According to r2SCAN meta-GGA, Ti6AlSn in P-6m2, no. 187 has a unit cell volume (8 atoms) of 138.0 Å³.
According to WC, rhenium triboride (ReB3) in R-3m, no. 166 has a unit cell volume (hexagonal axes, Z = 6) of 218.0 Å³.
According to r2SCAN meta-GGA, LaFeSbO6 in P1, no. 1 has a unit cell volume (Z = 2) of 237.1 Å³.
At the PET-OMat-S (machine-learned potential) level, Sc2V2PtCu in P4/mmm, no. 123 shows a unit cell volume (6 atoms) of 100.4 Å³.
According to PET-OMat-S (machine-learned potential), Mg2YAu2 in I4/mmm, no. 139 has a unit cell volume (10 atoms) of 217.4 Å³.
According to MEAM (force field), Si5C3 in P-43m, no. 215 has a unit cell volume (8 atoms) of 102.5 Å³ and a volume per atom of 12.81 Å³.
At the r2SCAN meta-GGA level, LaPt2Si in Cmcm, no. 63 shows a unit cell volume (Z = 4) of 319.4 Å³.
According to DFT (PBE), Nb5Ga4 in P6_3/mcm, no. 193 has a unit cell volume of 302.4 Å³ and a number of atoms in the cell of 18.
At the r2SCAN+rVV10 level, BeAg2TiS4 in I-42m, no. 121 shows a unit cell volume of 319.3 Å³ and a number of atoms in the cell of 16.
According to DFT (PBEsol), SrCa3Ni4(SO4)8 in C2, no. 5 has a unit cell volume of 1164 Å³ and a number of formula units Z of 2.
At the r2SCAN+rVV10 level, BaCaTe2 in P6_3/mmc, no. 194 shows a unit cell volume of 296.6 Å³, a number of formula units Z of 2 and a volume per atom of 37.08 Å³.
According to optB86b-vdW, cotunnite-type lead dibromide in Pnma, no. 62 has a unit cell volume (12 atoms) of 364.4 Å³.
At the PET-OMAD-S (machine-learned potential) level, Ba4AuAg2 in C2/m shows a unit cell volume (Z = 2) of 546.1 Å³.
According to r2SCAN meta-GGA, Y3Pt4 in R-3, no. 148 has a unit cell volume (hexagonal axes, Z = 6) of 861.0 Å³ and a volume per atom of 20.50 Å³.
According to r2SCAN+rVV10, Li3SbSe4 in Pmn21 has a unit cell volume of 399.8 Å³ and a number of formula units Z of 2.
According to r2SCAN meta-GGA, KUS2 in R-3m has a unit cell volume (hexagonal axes) of 326.4 Å³, a number of atoms in the cell of 12 and a volume per atom of 27.20 Å³.
At the PET-OMat-S (machine-learned potential) level, AuSnBi in Cm, no. 8 (remark: doubtful) shows a unit cell volume of 167.2 Å³, a number of atoms in the cell of 6 and a volume per atom of 27.87 Å³.
According to r2SCAN meta-GGA, SrCrTiO6 in P-1, no. 2 has a unit cell volume (Z = 2) of 259.9 Å³.
According to DFT (PBE), BaSrFeH6 in F-43m, no. 216 has a unit cell volume (Z = 4) of 456.7 Å³ and a volume per atom of 12.69 Å³.
According to SevenNet-0 (machine-learned potential), barium trisulfide (BaS3) in P-42_1m, no. 113 has a unit cell volume of 206.9 Å³ and a number of atoms in the cell of 8.
According to DFT (PBEsol), Rb4MoS4 in P-43m, no. 215 has a unit cell volume (Z = 1) of 288.2 Å³.
According to r2SCAN+rVV10, SrCa2F6 in P-6, no. 174 has a unit cell volume (9 atoms) of 114.1 Å³ and a volume per atom of 12.68 Å³.
At the SCAN+rVV10 level, Ge2TeSe in P4/mmm, no. 123 shows a unit cell volume (4 atoms) of 95.70 Å³.
At the r2SCAN+U+rVV10 level, BiMnO2Cl in P2_1/m, no. 11 shows a unit cell volume (Z = 2) of 177.2 Å³.
According to r2SCAN meta-GGA, NaSrIrH6 in P3m1, no. 156 has a unit cell volume of 101.7 Å³ and a number of formula units Z of 1.
At the r2SCAN meta-GGA level, AlGa5N6 in R3, no. 146 shows a unit cell volume (hexagonal axes) of 405.2 Å³ and a number of formula units Z of 3.
According to r2SCAN+rVV10, Cs2MoO2S2 in C2/c has a unit cell volume of 770.8 Å³ and a number of atoms in the cell of 28.
According to HSE06 hybrid DFT, Rb2NaInICl3 in Pm, no. 6 has a unit cell volume (Z = 1) of 293.7 Å³.
At the DFT (PBE) level, CoCrSi2 in P2_1, no. 4 shows a unit cell volume of 92.62 Å³ and a number of atoms in the cell of 8.
At the r2SCAN meta-GGA level, B4PAs2Sb in Pmm2 shows a unit cell volume of 113.3 Å³ and a number of atoms in the cell of 8.
At the rev-vdW-DF2 level, Sb8S9 in R-3m shows a unit cell volume (hexagonal axes) of 1280 Å³, a number of formula units Z of 3 and a volume per atom of 25.10 Å³.
According to DFT-LDA, InBiO4 in Cmcm, no. 63 has a unit cell volume of 352.1 Å³ and a number of atoms in the cell of 24.